Computed values

With HSE06 + SOC, we obtain for electrons in Ta2W2O11 in R-3m a (PF/τ)_max (600 K, abs(S) ≥ 100 μV/K) of 11 ×10¹⁰ W/(m K² s).
With r²SCAN + SOC, we obtain for electrons in CuAlZrS4 in Imma (remark: The undoped crystal's own electrons and holes change the coefficient by 10 μV/K or more up to 10¹⁸ per cm³ at 300 K, up to 10¹⁹ at 600 K and up to 10¹⁹ at 900 K, and the second set's often at heavier doping and lower temperature too. Those values hang on the gap, and on giving electrons and holes the same relaxation time. r2SCAN usually makes a gap too narrow. HSE06 gives these bands a gap of 0.86 eV) a maximum power factor divided by relaxation time at 300 K of 3.2 ×10¹⁰ W/(m K² s), a maximum power factor divided by relaxation time at 600 K of 10 ×10¹⁰ W/(m K² s) and a maximum power factor divided by relaxation time at 900 K of 20 ×10¹⁰ W/(m K² s).
With HSE06 + SOC, we obtain for electrons in NaCl a maximum power factor divided by relaxation time at 300 K of 2.6 ×10¹⁰ W/(m K² s), a maximum power factor divided by relaxation time at 600 K of 7.3 ×10¹⁰ W/(m K² s) and a maximum power factor divided by relaxation time at 900 K of 13 ×10¹⁰ W/(m K² s).
Calculations on electrons in RuGa2 in Fddd with HSE06 + SOC yield a maximum power factor divided by relaxation time at 300 K of 20 ×10¹⁰ W/(m K² s), a maximum power factor divided by relaxation time at 600 K of 56 ×10¹⁰ W/(m K² s) and a maximum power factor divided by relaxation time at 900 K of 91 ×10¹⁰ W/(m K² s).